delafossite CuInO2 by r2SCAN meta-GGA => relative total energy ΔE of the chalcopyrite structure 285 meV per atom
BiAsO4 (I41/a) by r2SCAN meta-GGA => EFG tensor eigenvalue Vzz for Bi 7.26 ×10²¹ V/m², EFG asymmetry (Bi) 0.00, abs(CQ) for Bi 74.1 MHz, max. NQR freq. (Bi) 12.3 MHz, EFG tensor eigenvalue Vzz for As 3.85 ×10²¹ V/m², EFG asymmetry (As) 0.00
HfOS (P213), temp. 300 K by r2SCAN meta-GGA => lattice thermal conductivity 9.0 W/m·K, kL (no isotope scattering) 9.1 W/m·K, κph with boundary scattering for 100 nm grains 5.4 W/m·K, lattice heat diffusivity 4.0 mm²/s, CV 2.25 MJ/(m³ K), anharmonic phonon linewidth as a percentage of phonon frequency (weighted by heat capacity) 0.77
SrNiBi3 (Pmn21) by r2SCAN+rVV10 => EFG tensor eigenvalue Vzz for Sr 2.88 ×10²¹ V/m², EFG asymmetry (Sr) 0.79, abs(CQ) for Sr 21.3 MHz, max. NQR freq. (Sr) 3.36 MHz, EFG tensor eigenvalue Vzz for Ni -2.92 ×10²¹ V/m², EFG asymmetry (Ni) 0.04
Sc4Te5S (C2/m) by r2SCAN + spin-orbit coupling (remark: The undoped crystal's own electrons and holes change the coefficient by 10 μV/K or more up to 10²¹ per cm³ at 300 K, up to 10²¹ at 600 K and up to 10²¹ at 900 K, and the second set's often at heavier doping and lower temperature too. Those values, of which some even have their sign reversed, hang on the overlap, and on giving electrons and holes the same relaxation time. r2SCAN can close a real gap) => undoped σ/τ along the least conducting axis at 300 K 27 ×10¹⁸ per Ω m s, undoped σ/τ along the least conducting axis at 600 K 25 ×10¹⁸ per Ω m s, undoped σ/τ along the least conducting axis at 900 K 26 ×10¹⁸ per Ω m s
amorphous titanium-oxygen (33.3 at.% Ti and 66.7 at.% O), Br at an interstitial site (Br_{i}), average over sites, Fermi level at the valence band maximum, referenced to Br2 in the solid state by r2SCAN meta-GGA (remark: the same calculation in HSE06 failed its lab check; a learned potential made the glass) => E_form for charge state +1 0.29 eV, E_form for charge state 0 2.57 eV, E_form for charge state -1 3.71 eV
LaRhZnIn3 (Pmma) by r2SCAN meta-GGA => spectral width of the hyperbolic regime 0.00 eV, average imaginary part of the interband relative permittivity (800–2500 nm) 23
V3Mn (R-3m) by r2SCAN meta-GGA => largest sphere-integrated spin magnetic moment 2.24 μB
NiAlTe (R3m) by r2SCAN+rVV10 => modulus of elasticity in shear 28.3 GPa, Young's modulus 71.1 GPa, transverse contraction ratio 0.26, density 6.02 g cm⁻³, bulk modulus 39.0 GPa, universal anisotropy index (5G_V/GR + KV/KR − 6) 4.2
MoPt3 (I4/mmm) by EAM (force field) => min. optical phonon freq. at Γ (imag. as negative) 95.99 cm^-1
Sc2Ta4Al3C3 (C2/c) by r2SCAN meta-GGA => N(EF) with SOC 0.57 per eV per atom, spin-orbit-corrected cohesive energy E_coh 6.64 eV atom⁻¹
Fm-3m ThGe(100) on I41/amd ZrSiO4(110) by r2SCAN+rVV10 with HSE06 band edges (remark: this method failed a lab check: a barrier's change between two metals on one substrate) => n-type barrier height 1.41 eV, p-type barrier height 5.08 eV
La4Rh2In5 (P2/m) by r2SCAN meta-GGA => NN La–Rh separation 2.84 Å, NN Rh–In separation 2.95 Å, shortest In–In distance 3.01 Å
LaMg3Bi3 (R-3) by r2SCAN+rVV10 => ΔE(VB1–VB2) 0.00 eV
KIn(SeO3)2 (Pnma) by r2SCAN meta-GGA => mean on-site interatomic force constant (IFC) for K 48 N/m, mean on-site interatomic force constant (IFC) for In 248 N/m, mean on-site interatomic force constant (IFC) for Se 554 N/m, mean on-site interatomic force constant (IFC) for O 227 N/m
LaNi2Ge2 (I4/mmm) by r2SCAN meta-GGA => 400–700 nm absorption cross section per volume of a sphere in water in the small-particle limit 18 μm²/μm³, 700–1350 nm absorption cross section per volume of a sphere in water in the small-particle limit 10 μm²/μm³
Pd6AuCu2Sn3 (Pmmm) by optB88-vdW (remark: doubtful: it includes the strain energy of another functional's geometry) => enthalpy of formation -0.32 eV atom⁻¹
bixbyite In2O3, W–Zn defect pair (W_{In}–Zn_{In}) by r2SCAN meta-GGA => complex binding energy for W_{In} (q = +3) + Zn_{In} (q = -1) -> (W_{In}–Zn_{In}) (q = +2) (positive = bound) 1.46 eV
Ag3PuF8 (C2/m) by HSE06 hybrid DFT => calculated band gap 0.00 eV
Mn6SbO12 (R-3), temp. 300 K by r2SCAN+U (remark: metallic, and in good metals electrons carry most of the heat; the lattice part leaves out scattering by electrons, so may be too high) => single-grain lattice thermal conductivity κl (a axis, 100 nm grain) 2.6 W/m·K, single-grain lattice thermal conductivity κl (b axis, 100 nm grain) 2.6 W/m·K, lattice thermal conductivity along the c axis within a single 100 nm grain 2.0 W/m·K
Mg5Pd4Zn (P4/mmm) by r2SCAN meta-GGA => NN Mg–Pd separation 2.72 Å, NN Mg–Zn separation 2.82 Å
Ta2ReS4Se2 (P3m1) by DFT-LDA => DOS within ~0.2 eV of EF 0.767 states/eV per atom, largest single-site spin moment (m_max) 0.000 μB, spin polarization near the Fermi level 5.97 %
Pt2CuSi4 (Cc) by r2SCAN meta-GGA => orbital-resolved DOS at EF for Pt 5d (eV⁻¹ per Pt atom) 0.11, orbital-resolved DOS at EF for Cu 3d (eV⁻¹ per Cu atom) 0.090, orbital-resolved DOS at EF for Si 3p (eV⁻¹ per Si atom) 0.25
Tm2Ni3Si5 (Ibam) by r2SCAN meta-GGA => enthalpy of formation -0.81 eV atom⁻¹